{"compound": "ordered Sr₀.₂Ca₀.₈O", "space_group": "I4/m, no. 87", "method": "r²SCAN", "magnetic moment [μB/atom]": 0.00}
{"compound": "ReOCl3", "space_group": "C2/m", "method": "r2SCAN+rVV10", "remark": "the magnetic order is undecided", "magnetic moment [μB/atom]": 0.05}